Computed values

| Formula | Symmetry | Theory | Remark | Formation energy from the elements [eV per atom] |
|---|---|---|---|---|
| Hg₃Bi₂S₂Cl₈ | C2/m, no. 12 | rev-vdW-DF2 | - | -0.9 |
| C₈H₇N₉O₈ | P1̄, no. 2 | r2SCAN+rVV10 | - | 0.0 |
| barium tritelluride (BaTe₃) | Pmm2, no. 25 | r2SCAN+rVV10 | - | -1.0 |
| Ag₂MoBr₆ | R3̄, no. 148 | r2SCAN meta-GGA | doubtful: it includes the strain energy of another functional's geometry | -0.7 |
| RhPd₃As₈ | R3̄, no. 148 | SevenNet-0 (machine-learned potential) | - | -0.4 |
| Ag₃F₅ | C2/m, no. 12 | r2SCAN meta-GGA | - | -1.3 |
| VBeH | Cmcm, no. 63 | r2SCAN meta-GGA | - | -0.2 |
| NiSn₂F₆ | C2/c, no. 15 | r2SCAN+U | - | -2.3 |